| formula | space group | functional | result |
|---|---|---|---|
| InGa3Al3As7 | R3m | r2SCAN meta-GGA | cell volume (hexagonal axes, Z = 3) 991.3 Å³ |
| ordered HgAs1.5P0.5 | P21 | r2SCAN meta-GGA | volume of the conventional unit cell 315.7 Å³; number of atoms in the cell 12 |
| Al2NP | R3m | PET-OMat-S (machine-learned potential) | cell volume V (hexagonal axes, Z = 3) 182.6 Å³; volume per atom 15.22 Å³ |
| NbCo2Ge (niobium cobalt germanide) | Fm-3m | DFT-LDA | unit cell volume 197.6 Å³; number of atoms in the cell 16 |